CoGa$_{2}$Al$_{6}$ [P$\bar{6}$2m, hexagonal] by r2SCAN meta-GGA => temperature coefficient of resistance (TCR) at 300 K 0.35 % per K, 77 K resistivity 4.1 μΩ·cm, ρ$_{wire}$ (8 nm, 300 K, best of three axes) 21 μΩ·cm, electronic mean free path λ at T = 300 K weighted by contribution to the current 8.1 nm, Drude scattering time τ at 300 K 5.8 fs, Wiedemann–Franz electronic thermal conductivity at 300 K 36 W/m·K
MnAu$_{8}$Zn$_{2}$ [C2/m, monoclinic] by r2SCAN meta-GGA => μ_0M_s 0.29 T, spin polarization of the density of states at the Fermi level 4 %
rhombohedral perovskite LaNiO$_{3}$, +2.4% uniaxial strain along [1-100] by PBEsol+DMFT => maximum PM-phase persistent d-shell moment 0.551 μB, maximum short-time (τ = 0) d-shell moment 1.348 μB, mass enhancement m*/m 2.644
BaPdH$_{6}$ [R$\bar{3}$m, rhombohedral] by DFT (PBEsol) (remark: without LO-TO splitting) => highest optical phonon frequency at Γ 1960 cm-1
LaCuO$_{3}$ [R$\bar{3}$c, rhombohedral], Ba dopant on a La site (BaLa), 1 in 8 by PBEsol+U => mean density of states in a window of roughly ±0.4 eV centred on E$_{F}$ 0.266 states/eV per atom
SrCu$_{2}$B$_{2}$O$_{6}$ [I4/mcm, tetragonal], Ba dopant on a Sr site (BaSr), 1 in 4 by DFT (PBEsol) (remark: not the ground state; doubtful) => calculated widest DOS gap near the Fermi level E$_{F}$ 1.214 eV
C$_{12}$H$_{16}$Br$_{2}$CuN$_{4}$O$_{4}$ [P2$_{1}$/c, monoclinic] by HSE06 hybrid DFT => magnitude of the largest Cu magnetic moment within atomic spheres 0.76 μB
YFe$_{2}$ [I4$_{1}$/amd, tetragonal] by r2SCAN meta-GGA => mean net atomic charge of Y from Bader analysis 1.39 e, mean net atomic charge of Fe from Bader analysis -0.69 e
NbCl$_{4}$F [P$\bar{1}$, triclinic] by r2SCAN+rVV10 shifted to the HSE06 gap => static refractive index n(0) 1.98, electronic contribution to the dielectric constant 3.94, refractive index at 589 nm 2.09, Δn(λ → ∞) 0.213, birefringence at 589 nm 0.266, Abbe number 12
LuBi2O4I [P4/mmm] by r2SCAN with spin–orbit coupling => conductivity-to-relaxation-time ratio (undoped, a direction, 900 K) 0.0024 ×10¹⁸ per Ω m s, conductivity-to-relaxation-time ratio (undoped, c direction, 900 K) 0.00075 ×10¹⁸ per Ω m s
Fr$_{2}$SeF$_{6}$ [P$\bar{3}$m1, trigonal] by r2SCAN meta-GGA => m$_{h}$ (∥ ab) 15 mₑ
B1 cadmium oxide, -0.75% biaxial strain in the (110) plane by r2SCAN meta-GGA => crystal density 8.243 g/cm^3, average nearest-neighbor distance ⟨d$_{NN}$⟩ 2.335 Å, minimum first-shell distance around O 2.335 Å, longest O bond length in the first coordination shell 2.354 Å, strain perpendicular to the (110) plane 0.793 %; vs lab value: unstrained CdO (cubic, Fm-3m): density 8150 kg/m³ (298 K)
AcPdTeO$_{6}$ [P$\bar{3}$1c, trigonal] by HSE06 hybrid DFT => magnitude of the largest Pd magnetic moment within atomic spheres 0.58 μB
Ti$_{3}$Ni$_{2}$IrGa$_{3}$ [P$\bar{6}$2m, hexagonal] by r2SCAN meta-GGA => μ_0M_s 0.14 T, spin polarization of the density of states at the Fermi level 39 %
Pd$_{3}$Ag$_{4}$ [Immm, orthorhombic] by r2SCAN meta-GGA => elastic tensor component C$_{44}$ 66.3 GPa, elastic tensor component C$_{55}$ 25.6 GPa, elastic tensor component C$_{66}$ 65.6 GPa
MnGaCl$_{5}$ [C2/c, monoclinic] by HSE06 hybrid DFT => calculated min. direct gap 4.60 eV
cobalt antimonate [P4$_{2}$/mnm, tetragonal] by r2SCAN+U and HSE06 => total (electronic + ionic) dielectric constant 10.4
Sr$_{2}$CrO$_{3}$Br [P4/nmm, tetragonal] by r2SCAN+U+rVV10 => electron occupation of the 3d subshell per chromium atom 4.1, VBM-referenced center of mass of the occupied Cr 3d partial DOS -2.40 eV, electron occupation of the 2p subshell per oxygen atom 5.2, VBM-referenced center of mass of the occupied O 2p partial DOS -2.98 eV, electron occupation of the 4p subshell per bromine atom 5.7, VBM-referenced center of mass of the occupied Br 4p partial DOS -3.37 eV
SrScZrPt2 [I-4m2] by r2SCAN meta-GGA => electron occupation of the 3d subshell per scandium atom 1.9, E$_{F}$-referenced center of mass of the occupied Sc 3d partial DOS -2.16 eV, electron occupation of the 4d subshell per zirconium atom 3.2, E$_{F}$-referenced center of mass of the occupied Zr 4d partial DOS -2.24 eV, electron occupation of the 5d subshell per platinum atom 9.0, E$_{F}$-referenced center of mass of the occupied Pt 5d partial DOS -3.87 eV
CaPdO3 [Imma] by r2SCAN shifted to the HSE06 gap => calculated onset–gap separation (E$_{onset}$ − E$_{gap}$) 0.61 eV, absorption threshold for vertical transitions at α = 10 μm⁻¹ 2.11 eV, coefficient of direct absorption for 589 nm light 9.8 per μm, photovoltaic efficiency limit of a 0.5 μm film from direct optical transitions 16.1 %
KAuCl2 [P63/mmc], Te substituting for Cl, 1 in 16 by PBEsol+SOC => total magnetization of the cell 1 μB, highest spin magnetic moment among all atomic sites 0.363 μB, magnitude of the largest atomic orbital magnetic moment 0.338 μB
Cs$_{3}$Sr(BO$_{3}$)$_{2}$ [P$\bar{3}$m1, trigonal] by r2SCAN meta-GGA => spin polarization of the current -100 %
ordered Mg$_{0.5}$Cd$_{0.25}$Zn$_{0.25}$S [Pmn2$_{1}$, orthorhombic], temperature: 300 by r2SCAN+rVV10 => c-axis κ$_{lat}$ at 300 K from first-principles Boltzmann transport (r²SCAN) 7.54 W/m·K
Ba3Sc2O6 [I4/mmm], neutral Sc vacancy, Sc-rich by r2SCAN meta-GGA => formation energy of the unrelaxed defect 14.84 eV
CaAl$_{2}$Se$_{2}$S$_{2}$ [Cccm, orthorhombic] by r2SCAN shifted to the HSE06 gap => static refractive index n(0) 2.23, electronic contribution to the dielectric constant 4.96, refractive index at 589 nm 2.31, Δn(λ → ∞) 0.118, birefringence at 589 nm 0.134, Abbe number 21
GaNpBr$_{4}$ [Imma, orthorhombic] by HSE06 hybrid DFT => calculated min. direct gap 3.00 eV
Ag$_{3}$SbF$_{12}$ [P$\bar{1}$, triclinic], neutral missing F atom (VF) (site 1 of 6), 32-atom cell by r2SCAN+D3(BJ) => total magnetization of the cell 1 μB, highest spin magnetic moment among all atomic sites 0.498 μB
La3Pd4Sn7 [C2/m] by r2SCAN meta-GGA => DOS at the Fermi level (SOC included) 0.49 per eV per atom
LuPt2Si2 [I4/mmm] by r2SCAN meta-GGA => V$_{zz}$ at the Lu nucleus -2.87 ×10²¹ V/m², EFG asymmetry (Lu) 0.00, abs(C$_{Q}$) for Lu 242 MHz, highest zero-field quadrupole resonance frequency of the Lu nuclei 51.9 MHz, EFG asymmetry (Si) 0.00
Ba2Ag4Zn3Sn [P-4m2] by r2SCAN meta-GGA => shear modulus μ 14.5 GPa, E-modulus 39.9 GPa, Poisson's ratio σ 0.37, crystal density 7.03 g/cm^3, incompressibility K 52.5 GPa, elastic anisotropy index Aᵁ 1.7
Sc$_{6}$NpO$_{12}$ [R$\bar{3}$, rhombohedral] by r2SCAN meta-GGA => μ_0M_s 0.052 T
CaYAgCu [F-43m], Pb substituting for Ag, 1 in 8 by HSE06 hybrid DFT (remark: doubtful) => substitution energy -1.06 eV